{"formula": "YCBr", "sg": "C2/m", "xc": "r2SCAN+D4", "net magnetic moment [μB per formula unit]": 0.00}
{"formula": "zinc indium tin phosphide ZnIn2SnP4", "sg": "I-4", "xc": "r2SCAN+rVV10", "total spin moment [μB per formula unit]": 0.00}
{"formula": "strontium cadmium arsenide SrCd2As2", "sg": "P-3m1", "xc": "r2SCAN+rVV10", "magnetic moment per formula unit [μB]": 0.00}
{"formula": "Ti-Mn-Ru compound Ti2MnRu", "sg": "Fm-3m", "xc": "DFT (r2SCAN)", "net magnetic moment [μB per formula unit]": 0.63}
{"formula": "Mg-Ru-Ga compound Mg6RuGa2", "sg": "P-62m", "xc": "DFT (r2SCAN)", "total spin moment [μB/formula unit]": 0.9}
{"formula": "GdAuAl3", "sg": "P4/nmm", "xc": "DFT (r2SCAN)", "remark": "the magnetic order is undecided", "total magnetic moment [μB/formula unit]": 7.18}
{"formula": "Mn2ZrWO8", "sg": "Cmmm", "xc": "GAM", "remark": "not the ground state", "net moment per formula unit [μB]": 8.00}
{"formula": "Mo-Co compound MoCo3", "sg": "P-6m2", "xc": "HSE12s", "remark": "other calculations of this phase find no net moment", "total magnetic moment per formula unit [μB]": 6.48}
{"formula": "Cr-Ni-Ru compound Cr2Ni6Ru", "sg": "C2/m", "xc": "DFT (r2SCAN)", "magnetic moment [μB/formula unit]": 0.00}
{"formula": "Th-Cu-Au compound ThCu4Au", "sg": "F-43m", "xc": "DFT-PBEsol", "magnetic moment per formula unit [μB]": 0.00}
{"formula": "K2Si4O9 (potassium tetrasilicate)", "sg": "P-421m", "xc": "r2SCAN+rVV10", "net magnetic moment [μB per formula unit]": 0.00}
{"formula": "cubic lanthanum cobaltite", "xc": "hybrid DFT (HSE06)", "remark": "doubtful", "net moment per formula unit [μB]": 0.00}
{"formula": "cobalt titanium fluoride CoTiF6", "sg": "Fm-3m", "xc": "DFT (r2SCAN)", "remark": "not the ground state", "net magnetic moment [μB/formula unit]": 3.00}
{"formula": "NiGeTeO6", "sg": "P312", "xc": "r2SCAN+U", "net magnetic moment [μB/formula unit]": 0.00}
{"formula": "copper beryllium gallium telluride CuBe2GaTe4", "sg": "I-42m", "xc": "HSE06+D3", "total magnetic moment [μB/formula unit]": 0.00}
{"formula": "calcium magnesium rhodium boride Ca3MgRh6B2", "sg": "R-3m", "xc": "DFT (r2SCAN)", "total magnetic moment [μB per formula unit]": 0.00}